Computed values

With r2SCAN+U+rVV10, we obtain for Tl2Ti2BrCl5 (space group C2) a cell volume V of 522.4 Å³ and a number of formula units Z of 2.

With DFT-HSE06, we obtain for tetragonal AgCuIn4 (space group P4/mmm) a cell volume V (6 atoms) of 136.9 Å³.

Calculations on monoclinic In3AsS3 (space group Cm) with r2SCAN+rVV10 yield a cell volume V of 382.8 Å³ and a number of formula units Z of 2.

With DFT-PBEsol, we obtain for orthorhombic Zn3STe2 (space group Imm2) a cell volume V of 296.6 Å³, a number of atoms in the cell of 12 and a volume per atom of 24.72 Å³.